Simulation summary

We ran isotropic Eliashberg theory in PBEsol on Heusler ScPd2Al [Fm-3m] and found that its superconducting transition temperature from isotropic Eliashberg theory is 0.8 K.
When Nb12SnGe3 [Fm-3] is calculated with isotropic Eliashberg theory in r2SCAN, the superconducting transition temperature from isotropic Eliashberg theory is 22.9 K.